Simulation summary

Calculations on Cd4Hg2SSe5 (space group P3m1) with PET-OMat-S (machine-learned potential) (remark: without LO-TO splitting) yield a maximum zone-center phonon frequency (no LO-TO splitting) of 238 cm⁻¹.
Calculations on ordered Hg0.5Cd0.5SnSb2 (space group I-4, #82) with r2SCAN+rVV10 yield an elongation of the equilibrium crystal habit of 1.09, a Wulff shape flatness of 1, a weighted surface energy of the Wulff shape of 0.53 J/m², a 5 nm particle formation energy of 0.132 eV atom⁻¹, a sphericity of the equilibrium crystal shape of 0.98 and an A({001})/A_total from the Wulff construction of 1.3 %.
Calculations on Cu5 La4 Pd2 (space group P2/m, #10) with r2SCAN yield a lanthanum 5d occupation number per atom of 2.3, a La 5d-band center vs. EF (occupied states) of -2.30 eV, a lanthanum 4f occupation number per atom of 0.2, a La 4f-band center vs. EF (occupied states) of -2.13 eV, a palladium 4d occupation number per atom of 9.3 and a Pd 4d-band center vs. EF (occupied states) of -3.48 eV.
With r2SCAN, we obtain for Ca3Al3SbSi2O14 (space group P321) a B0 of 118 GPa.
Calculations on double perovskite LiPr2IrO6 with r2SCAN yield a magnitude of the Ir spin magnetic moment with spin-orbit coupling, excluding 4f moments of 0.72 μ_B.
Calculations on Ag6 F12 Rh1 (space group R-3, #148) with r2SCAN yield a B0 of 65 GPa.
Calculations on the (1 1 -1) surface plane of O8 Sr3 Ta2 (space group C2/c, #15) (terminated by Sr (out of SrO) over O (out of SrO) and O) with r2SCAN yield an E_surf of 0.63 J/m².
Calculations on C10H16O10Zn (space group P-1, #2) with HSE06 yield a computed energy gap of 4.18 eV.
With r2SCAN+rVV10, we obtain for Cu1 In1 Te3 Ti1 (space group P21/m, #11) a formation energy of -0.49 eV atom⁻¹.
Calculations on the Fm-3m LaTe(100)/P63mc CdSe(11-20) interface with r2SCAN+rVV10 with HSE06 band edges (remark: this method failed a lab check: a barrier's change between two metals on one substrate) yield a Schottky barrier height for electrons of -0.32 eV and a Schottky barrier height for holes of 1.78 eV.
With HSE12s, we obtain for Ge2 Mo3 Si1 V3 (space group P-62m, #189) a near-Fermi-level density of states (DOS, window half-width ≈ 0.2 eV) of 0.264 states/eV per atom.
Calculations on O4 Sn3 (space group P21/c, #14) with r2SCAN+rVV10 yield a shear modulus of elasticity of 35 GPa and a modulus of elasticity in tension of 81 GPa.
With r2SCAN, we obtain for GaAl4N2P3 (space group I-4m2) (-1.2% biaxial strain in the (001) plane) a lowest q = 0 optical phonon frequency ν_opt (minus sign if imaginary) of 96.37 cm⁻¹.
With r2SCAN+rVV10, we obtain for CsBaInCl6 (space group P-31c) a mean Bader atomic volume of cesium of 39.4 Å3, a mean Bader atomic volume of barium of 28.7 Å3, a mean Bader atomic volume of indium of 13.6 Å3 and a mean Bader atomic volume of chlorine of 36.1 Å3.
Calculations on Ga1 Mo1 O2 (space group P2/c, #13) with r2SCAN yield a formation energy of -1.44 eV atom⁻¹.
With r2SCAN, we obtain for Cl2 O2 Pb2 Zn1 (space group C2/m, #12) a computed energy gap of 2.95 eV.
Calculations on Mg2Hg2ZnTe5 (space group I-4m2) with PBEsol yield a directionally averaged hole effective mass (harmonic mean) of 0.164 mₑ.
With r2SCAN + SOC, we obtain for positive charge carriers (holes) in As2 Ba3 P1 (space group P-62m, #189) (remark: The undoped crystal's own electrons and holes change the coefficient by 10 μV/K or more up to 10¹⁸ per cm³ at 600 K and up to 10²⁰ at 900 K, and the second set's often at heavier doping and lower temperature too. Those values, of which some even have their sign reversed, hang on the gap, and on giving electrons and holes the same relaxation time. r2SCAN usually makes a gap too narrow. HSE06 gives these bands a gap of 0.91 eV) a thermoelectric power at 600 K and a carrier density of 1e+18 cm⁻³ of 175 μV K⁻¹, a thermoelectric power at 600 K and a carrier density of 1e+19 cm⁻³ of 490 μV K⁻¹, a thermoelectric power at 600 K and a carrier density of 1e+20 cm⁻³ of 312 μV K⁻¹ and a thermoelectric power at 600 K and a carrier density of 1e+21 cm⁻³ of 171 μV K⁻¹.
With r2SCAN, we obtain for ScMgGa4 (space group Immm) a free-carrier plasma energy without interband screening of 5.08 eV, an unscreened plasma energy (minimum over polarisation directions) of 3.93 eV, an energy of the lowest-lying plasmon of 14.19 eV, a localised surface plasmon Q factor (−ε1/ε2) for 633 nm light of 0.12, a solar absorptance at zero transmittance of 34 % and a T_lum (film thickness 10 nm) of 13 %.
With GAM, we obtain for ordered Zn0.25Cd0.5Hg0.25Se (space group Cm, #8) a Debye characteristic temperature from elastic data of 178.0 K.
Calculations on Y2AlCo3 (space group R-3m) (on the lattice of Y2FeCo3) with PBEsol+DMFT yield a max. long-lived d moment (PM state) of 0.257 μ_B, a maximum instantaneous local moment of a d shell of 1.437 μ_B and a quasiparticle mass enhancement factor m*/mb of 1.407.
With r2SCAN+rVV10, we obtain for glassy antimony-tellurium (34 at.% Sb and 66 at.% Te) (remark: a learned potential made the glass) a harmonic phonon specific heat at 100 K of 0.170 J/g·K, a harmonic phonon specific heat at 150 K of 0.185 J/g·K, a harmonic phonon specific heat at 200 K of 0.190 J/g·K, a harmonic phonon specific heat at 250 K of 0.193 J/g·K, a harmonic phonon specific heat at 300 K of 0.195 J/g·K and a harmonic phonon specific heat at 400 K of 0.196 J/g·K.
With r2SCAN, we obtain for Ca1 In6 Y5 (space group Immm, #71) a reflectance at 450 nm of 64 %, a reflectance at 550 nm of 61 %, a reflectance at 633 nm of 59 % and a reflectance at 650 nm of 59 %.
With r2SCAN, we obtain for Ge2 Pd3 Sc1 (space group C2/m, #12) a formation energy of -0.69 eV atom⁻¹.
With r2SCAN, we obtain for CsH2F3 (space group P212121) an energy above the convex hull of 0.0 meV per atom, a cohesive energy per atom of 3.54 eV atom⁻¹ and a D_calc of 3.35 g/cm3.
Calculations on As1 Nb1 Zr1 (space group Pmmn, #59) with r2SCAN yield a first-neighbor distance r(Nb–Nb) of 2.73 Å, a Nb–As nearest-neighbor distance of 2.74 Å and a Zr–As nearest-neighbor distance of 2.78 Å.
Calculations on Ga2 N1 Nb4 (space group Pbam, #55) with r2SCAN yield an imaginary part of the interband dielectric function at 0.5 eV of 50, an imaginary part of the interband dielectric function at 0.75 eV of 36, an imaginary part of the interband dielectric function at 1 eV of 31, an imaginary part of the interband dielectric function at 1.25 eV of 26, an imaginary part of the interband dielectric function at 1.5 eV of 26 and an imaginary part of the interband dielectric function at 2 eV of 24.
Calculations on beta-ZnP2 with HSE06 yield a computed max. energy gap near EF of 1.494 eV and a computed HOMO-LUMO energy gap ΔEHL of 1.494 eV. When it is measured, the band gap is 1.6 eV (black modification (type 2), single crystal, 2 K, from D exciton series, E perpendicular to c).
Calculations on Heusler Cu2TiIn (space group Fm-3m) with r2SCAN yield a Cu–In nearest-neighbor distance of 2.68 Å and a Cu–Ti nearest-neighbor distance of 2.68 Å.
With r2SCAN+U, we obtain for Ca2 Cr1 Nb1 O6 (space group P21/c, #14) (300 K) an a-axis lattice thermal conductivity of a single 100 nm grain of 4.9 W m⁻¹ K⁻¹, a b-axis κph within one 100 nm crystallite of 4.6 W m⁻¹ K⁻¹ and a lattice thermal conductivity along the c axis within a single 100 nm grain of 5.0 W m⁻¹ K⁻¹.
With r2SCAN+rVV10, we obtain for Mg1 Sb2 Sr2 (space group Cmc21, #36) an energy above the convex hull of 0.0 meV per atom, a cohesive energy per atom of 3.38 eV atom⁻¹, a D_calc of 4.36 g/cm3 and a formation enthalpy with spin-orbit coupling of -1.123 eV atom⁻¹.
With r2SCAN, we obtain for Ag4 Au1 Ca5 (space group P4/mmm, #123) a real relative permittivity (n² − k²) at 633 nm of -9.1 and an imaginary permittivity ε″ at 633 nm of 8.4.